Formula; Symmetry; Case; Theory; Remark; Result
BeCdGe2As4; I-4; at 600 K; r2SCAN; -; "κph ∥ a 6.8 W/m-K; phonon thermal conductivity along b 6.8 W/m-K; κ_lat (c axis) 5.5 W/m-K"
Co₂Al₂Ge (cobalt aluminum germanide); P3̄m1; -; r2SCAN; -; volume per atom 13 Å³/atom
CoRe₂O₈·4H₂O; P1̄; -; r²SCAN+U+rVV10; -; "B/G 1.94; longitudinal wave speed cL 3.00 km/s; transverse sound velocity 1.66 km/s; mean acoustic wave velocity 1.85 km/s; Debye temperature (ΘD) 248 K; minimum lattice thermal conductivity κ_min 0.71 W/m-K"
Zr7Rh3; P63mc; -; r2SCAN; -; "shear modulus 32.6 GPa; E 89.3 GPa; lateral contraction ratio ν 0.37; calculated density 7.54 g cm⁻³; K 113 GPa; Ranganathan–Ostoja-Starzewski anisotropy index 0.07"
BiSe₂ (bismuth selenide); C2/m; -; HSE06; -; theoretical electronic band gap 1.2 eV
I41/amd LuPO4(100) on I-42d CuInSe2(101); -; -; r²SCAN+rVV10; -; "W_sep 0.336 J/m²; shortest nearest-neighbor distance across the interface 2.26 Å; interface dipole (ID) 0.0268 eV"
Sn2P2Se6; Pc; 119Sn Mössbauer spectrum; r²SCAN+rVV10; -; mean IS (vs. CaSnO₃ or SnO₂) 3.76 mm/s
La₅GeBi₂; Pnma; -; r²SCAN+rVV10; -; "La 5d orbital occupancy per atom 2.1; occupied La 5d band center relative to the Fermi level -1.71 eV; La 4f orbital occupancy per atom 0.1; occupied La 4f band center relative to the Fermi level -1.42 eV; Ge 4s orbital occupancy per atom 1.3; occupied Ge 4s band center relative to the Fermi level -7.93 eV"
LaYRhGa intermetallic; Amm2; -; r2SCAN; metallic, and in good metals electrons carry most of the heat; "B/G 2.86; longitudinal wave speed cL 3.94 km/s; transverse sound velocity 1.93 km/s; mean acoustic wave velocity 2.17 km/s; Debye temperature (ΘD) 223 K; minimum lattice thermal conductivity κ_min 0.52 W/m-K"
TeO₂; Ima2; -; r2SCAN; signs depend on the cell's orientation; "bare electronic contribution to r51 1.88 pm/V; bare electronic contribution to r33 -0.14 pm/V; bare electronic contribution to r23 -0.28 pm/V; bare electronic contribution to r13 1.31 pm/V; bare electronic contribution to r42 -0.36 pm/V"
CaHfV2O8; I-4m2; at 300 K; r2SCAN; -; "lattice thermal conductivity κL of an individual 100 nm crystallite along the a axis 3.5 W/m-K; b-axis lattice thermal conductivity of a single 100 nm grain 3.5 W/m-K; κL along c in a single 100 nm grain 4.1 W/m-K"
AlBN₂; R3m; -; LDA; -; theoretical electronic band gap 3.2 eV